A dilute Sc solute in ScZr15Si16 [Cm, monoclinic] was studied in r²SCAN, where its solution energy E_sol of the solute equals -1.68 eV, its dopant ΔH_sol at saturation equals 0.05 eV, its impurity relaxation volume Ω_rel equals 0.3 Å^3 and its vacancy–solute binding energy Eb equals 0.02 eV.